LaPd2GeSb (P4/nmm)
functional: MACE-MPA-0 (machine-learned potential)
C44: 34.14 GPa
Poisson's ratio (Voigt–Reuss–Hill average): 0.353
longitudinal wave velocity of the polycrystalline aggregate: 3.962 km/s
transverse elastic wave velocity in the polycrystal: 1.889 km/s
elastic Debye temperature θD: 227.7 K

Mn4Co3Ru (Pmmm)
functional: r²SCAN
Mn-3d N(EF) per eV per Mn atom: 0.56
Co-3d N(EF) per eV per Co atom: 0.60
Ru-4d N(EF) per eV per Ru atom: 1.32

CsRb3Ca4As2Sb2 (I4mm)
functional: SevenNet-0+D3(BJ) (machine-learned potential)
transverse elastic wave velocity in the polycrystal: 1.454 km/s
elastic Debye temperature θD: 145.3 K

BaRh2Zn (R-3m)
functional: r²SCAN
shear modulus μ: 29.1 GPa
Young modulus: 77.9 GPa
ν: 0.34
ρ: 7.21 g/cc
bulk modulus: 74.0 GPa
universal elastic anisotropy index: 5.0

K5HCl4 (Immm)
functional: r2SCAN + spin-orbit coupling
VB spin splitting: 0.00 meV
linear spin-splitting coefficient for holes: 0.00 eV Å
spin splitting of the conduction band: 0.00 meV
spin-splitting coefficient α for conduction electrons: 0.00 eV Å

CdMnCl4 (R-3m)
functional: r2SCAN+U+rVV10
average spin moment ms per Mn site including the moments it induces: 5 Bohr magnetons

Sr2Y2Ag2SeSTe4 (Amm2)
functional: MACE-MPA-0 (machine-learned potential)
G_VRH: 22.01 GPa
E_Hill: 55.18 GPa
maximum zone-centre vibrational frequency of the computational cell: 214.1 cm-1
Poisson's ratio (Voigt–Reuss–Hill average): 0.254
longitudinal wave velocity of the polycrystalline aggregate: 3.413 km/s
transverse elastic wave velocity in the polycrystal: 1.961 km/s

WRu2Zn (Fm-3m)
functional: r²SCAN
shear modulus μ: 128 GPa
Young modulus: 334 GPa

NaAg3ZrSe4 (P-43m), -2% (111) biaxial strain
functional: PBEsol
lowest zone-center optical phonon frequency (negative if imaginary): 37.46 cm-1
average high-frequency dielectric constant: 6.080
directionally averaged long-wavelength refractive index: 2.466

C12H14Cl4N4O2Pt (P-1)
functional: r2SCAN+rVV10 shifted to the HSE06 gap
photon energy at which the direct absorption coefficient reaches 1 μm⁻¹: 2.82 eV
calculated offset of the absorption onset above the band gap: 0.08 eV
photon energy at which the direct absorption coefficient reaches 10 μm⁻¹: 3.00 eV
direct-transition absorption coefficient α(589 nm): 0.00 per μm
ideal solar conversion efficiency of a 0.5 micron thick PV cell without phonon-assisted absorption: 5.7 %

HgZnSe2 (I-42d)
functional: r2SCAN + spin-orbit coupling
remark: The undoped crystal's own electrons and holes change the coefficient by 10 μV/K or more up to 10¹⁸ per cm³ at 600 K and up to 10¹⁹ at 900 K, and the second set's often at heavier doping and lower temperature too. Those values, of which some even have their sign reversed, hang on the gap, and on giving electrons and holes the same relaxation time. r2SCAN usually makes a gap too narrow. HSE06 gives these bands a gap of 0.92 eV
undoped conductivity σ divided by scattering time τ at 300 K: 0.00055 ×10¹⁸ per Ω m s
undoped conductivity σ divided by scattering time τ at 600 K: 0.072 ×10¹⁸ per Ω m s
undoped conductivity σ divided by scattering time τ at 900 K: 0.44 ×10¹⁸ per Ω m s

TiPd3Pt6 (P21/m)
functional: r²SCAN
dNN(Ti–Pt): 2.62 Å
first-neighbor distance r(Pt–Pt): 2.71 Å
first-neighbor distance r(Pd–Pd): 2.75 Å
dNN(Pd–Pt): 2.76 Å